First-principles data

GePtO4 (I41md, #109) by r²SCAN -> me* 0.46 m_0
Ca3Sc3Sn2TaO14 (P321) by r²SCAN -> ΔHf -3.01 eV atom⁻¹
PdTeS (C2/m, #12) by r²SCAN -> atomic volume 22.6 Å³ per atom
RbAcSn2Cl8 (P-1) by r2SCAN+rVV10 -> energy above the convex hull 78 meV per atom, cohesive energy Ec 3.77 eV atom⁻¹, crystal density 4.09 g cm⁻³, formation energy per atom including spin-orbit coupling -1.923 eV atom⁻¹
Fe2ThSiC (Cmcm, #63) by r²SCAN -> principal component of the electric field gradient at the silicon site -0.82 ×10²¹ V/m², (Vxx − Vyy)/Vzz at the Si site 0.17, principal component of the electric field gradient at the carbon site -1.39 ×10²¹ V/m², (Vxx − Vyy)/Vzz at the C site 0.31
BiBr2F (Immm, #71) by r2SCAN+rVV10 -> 6s-projected electron count per Bi site in the occupied bands 1.9, centre of gravity of the occupied Bi 6s states with respect to the top of the valence band -8.89 eV, 6p-projected electron count per Bi site in the occupied bands 1.4, centre of gravity of the occupied Bi 6p states with respect to the top of the valence band -3.30 eV, 4p-projected electron count per Br site in the occupied bands 5.3, centre of gravity of the occupied Br 4p states with respect to the top of the valence band -1.45 eV
As2Te5 (C2/m, #12) by r2SCAN+rVV10 -> modulus of elasticity in shear 16.0 GPa, elastic modulus (E) 39.5 GPa, Poisson's ratio ν 0.24, crystal density 6.00 g cm⁻³, hydrostatic bulk modulus 19.6 GPa, elastic anisotropy index Aᵁ 3.3
SrY2Se4 (Cmcm) by r2SCAN+rVV10 -> effective electron mass in the a direction 0.28 m_0, effective electron mass in the b direction 0.72 m_0, electron effective mass along the c axis 1.4 m_0
Al4Sr3 (Immm, #71) by r²SCAN -> hyperbolic bandwidth 0.00 eV, average imaginary part of the interband relative permittivity (800–2500 nm) 23
NiGa/AlSb(001) stack by r²SCAN -> interface energy E_int 0.73 J m⁻²
P42/mnm RuO2(101) on Pmc21 InGaN2(110) [wurtzite (10-10)] by r2SCAN+rVV10 (remark: this method failed a lab check: work of separation) -> interfacial work of separation 1.29 J m⁻²
Ru4HfSc3 (R-3m, #166) by r²SCAN -> unscreened Drude plasma frequency ħω_p 6.50 eV, lowest volume plasmon energy Ep 11.46 eV, total solar absorptance of an opaque surface 42 %, visible light transmittance of a 10 nm film 29 %, hyperbolic bandwidth 0.00 eV, average imaginary part of the interband relative permittivity (800–2500 nm) 9.8
CdBeSi2As4 (I-4, #82) by HSE06 + spin-orbit coupling -> undoped thermopower at 900 K with ∇T along a -170 μV/K, intrinsic Seebeck coefficient along the c axis at 900 K -181 μV/K
ScZr2Ir4Zn (R-3m) by r²SCAN -> 3d-projected electron count per Zn site in the occupied bands 10, band center ε_3d − EF of occupied Zn states -7.56 eV
rhombohedral potassium iodate (R3m, #160) by LDA -> high-frequency relative permittivity 4.72
tin(IV) oxide (Pbcn, #60) by r²SCAN -> energy above the convex hull 11 meV per atom, cohesive energy Ec 4.84 eV atom⁻¹, crystal density 6.95 g cm⁻³, formation energy per atom including spin-orbit coupling -1.850 eV atom⁻¹; vs experiment: SnO2 (P42/mnm): cohesive energy 1381.1 kJ/mol (standard enthalpy of atomisation at 298 K); SnO2 (tetragonal, P42/mnm): formation enthalpy -580.7 kJ/mol, or -2.006 eV/atom (298 K); SnO2 (tetragonal, hexagonal or orthorhombic): density 6.95 g/cm³